Simulation summary

r2SCAN+rVV10 shifted to the HSE06 gap gives Fr2AgCmCl6 (Fm-3m) a photon energy at which the direct absorption coefficient reaches 10 μm⁻¹ of 6.01 eV, an α at 589 nm (direct transitions only) of 0.00 per μm and a photovoltaic efficiency limit of a 0.5 μm film from direct optical transitions of 0.0 %.